Calculated properties

| Formula | Symmetry | Functional | Volume of the unit cell [Å³] | Number of formula units Z | Volume per atom [Å³] |
|---|---|---|---|---|---|
| double perovskite Ba2PrTaO6 | C2/m | hybrid DFT (HSE06) | 319.2 | 2 | 15.96 |